DFT results

- K₂MgGeO₄ [#29], temperature: 300: Boltzmann equation in r2SCAN+rVV10 average frequency-normalised phonon linewidth at 300 K (Boltzmann transport, r2SCAN) 8.80 %
- Cs₂CdGeTe₄ [#15], temperature: 300: Boltzmann equation in r2SCAN+rVV10 average frequency-normalised phonon linewidth at 300 K (Boltzmann transport, r2SCAN) 12.81 %
- ordered HgTe₀.₇₅S₀.₂₅ [#215], temperature: 300: Boltzmann equation in r2SCAN average frequency-normalised phonon linewidth at 300 K (Boltzmann transport, r2SCAN) 21.47 %